We ran PBEsol, quasi-harmonic to first order, at constant pressure on the niobium boride NbB2 (space group #166) and found that its heat capacity at constant pressure at 300 K by PBEsol is 48.9 J/(mol K). Measurements on NbB2 (hexagonal, P6/mmm) find a heat capacity of 48 J/(mol K).
When the cobalt aluminum oxide CoAl3O6 (space group #146) is calculated with PBEsol, quasi-harmonic to first order, at constant pressure, with the electrons' part, if any, the heat capacity at constant pressure at 300 K by PBEsol is 166 J/(mol K).
When Cu3Si5P8 (space group #5) is calculated with PBEsol, quasi-harmonic to first order, at constant pressure, with the electrons' part, if any, the heat capacity at constant pressure at 300 K by PBEsol is 336 J/(mol K).
When the ruthenium rhodium arsenide RuRh3As12 (space group #148) is calculated with PBEsol, quasi-harmonic to first order, at constant pressure, with the electrons' part, if any, the heat capacity at constant pressure at 300 K by PBEsol is 374 J/(mol K).
We ran PBEsol, quasi-harmonic to first order, at constant pressure on Hf4Zr4N (space group P-3m1) and found that its heat capacity at constant pressure at 300 K by PBEsol is 216.9 J/(mol K).
We ran PBEsol, quasi-harmonic to first order, at constant pressure on the niobium beryllium silicide NbBeSi (space group #194) and found that its heat capacity at constant pressure at 300 K by PBEsol is 59.4 J/(mol K).
When the lanthanum palladium germanide LaPdGe (space group #44) is calculated with PBEsol, quasi-harmonic to first order, at constant pressure, with the electrons' part, if any, the heat capacity at constant pressure at 300 K by PBEsol is 76.2 J/(mol K).